Simulation summary

According to DFT (r2SCAN), a (100)-oriented surface of strontium copper oxide Sr$_5$Cu$_2$O$_8$ [I4/mmm] has a r2SCAN energy change on adsorption of H$_2$ without dissociation of -0.20 eV.

According to DFT (r2SCAN), a (122)-oriented surface of calcium zirconium oxide Ca$_2$Zr$_3$O$_8$ [P$\bar{1}$] has a r2SCAN energy change on adsorption of H$_2$ without dissociation of -0.15 eV.

At the DFT (r2SCAN) level, a (10$\bar{1}$4)-oriented surface of chromium titanium nitride CrTiN$_2$ [R$\bar{3}$m] shows a r2SCAN energy change on adsorption of H$_2$ without dissociation of -0.13 eV.